{"compound": "(110)-oriented Ga2GeS surface", "space_group": "I-42d", "method": "r2SCAN", "surface ionization energy [eV]": 5.1}
{"compound": "SiO2(amorphous)/HfO2(largely crystalline) with a layer of TbO_x containing 10.9×10¹⁴ cations/cm²", "method": "r2SCAN", "remark": "a learned potential made the glass; this method failed its lab check", "threshold shift [V]": -0.633, "added thickness [Å]": 3.884, "energy per cation from its crystalline oxide [eV]": -0.048}
{"compound": "TiGeTe6", "space_group": "C2/m", "system": "(20-1) surface, ending in Te over Te and Te, from the bulk band edges", "method": "HSE06", "surface ionization energy [eV]": 4.9}
{"compound": "KNa2Ca4Fe8As8P4", "space_group": "P-1", "method": "r2SCAN", "net moment [μB per atom]": 0.0}
{"compound": "amorphous As22Sb21Ge20Te37", "method": "r2SCAN+rVV10", "remark": "a learned potential made the glass", "density [g/cm³]": 5.518, "Young's modulus [GPa]": 26.029, "mean coordination": 2.907, "mean bond length [Å]": 2.681, "formation energy [eV/atom]": 0.064}
{"compound": "Y2Co2Zn", "space_group": "Immm", "method": "r2SCAN", "permittivity at 633 nm (ε1)": 0.00, "permittivity at 633 nm (ε2)": 20}
{"compound": "HfTiW2Si2", "space_group": "Amm2", "method": "r2SCAN", "density of states within about 0.2 eV of the Fermi level [states/eV per atom]": 0.494}
{"compound": "ordered GaAs0.75P0.25", "space_group": "P-43m", "method": "r2SCAN", "nearest neighbours (Ga–P) [Å]": 2.39, "nearest neighbours (Ga–As) [Å]": 2.44}